According to PBE0, Ca2MgO3 (space group P-3m1) has a conventional cell volume of 73.50 Å³ and a number of atoms in the cell of 6.

At the DFT-r2SCAN level, Sn3SeS (space group Cmcm) shows a conventional cell volume (20 atoms) of 538.4 Å³.

At the DFT-HSE06 level, HfTi2C2 (space group Immm) shows a cell volume of 130.4 Å³ and a number of atoms in the cell of 10.

According to r2SCAN+rVV10, Nb3Al (space group P4/mmm) has a unit cell volume of 69.36 Å³ and a number of atoms in the cell of 4.

At the DFT-PBEsol level, perovskite TiFeO3 (space group Pnma) (remark: not the ground state) shows a unit cell volume (Z = 4) of 196.2 Å³.

According to r2SCAN+rVV10, PdTe2O5 (space group C2/c) has a conventional cell volume of 465.6 Å³ and a number of formula units Z of 4.

At the DFT-PBEsol level, BiScTeO6 (space group P212121) shows a unit cell volume of 479.2 Å³ and a number of formula units Z of 4.

According to DFT-HSE06, ScB3N4 (space group P-43m) has a cell volume V (Z = 1) of 61.79 Å³.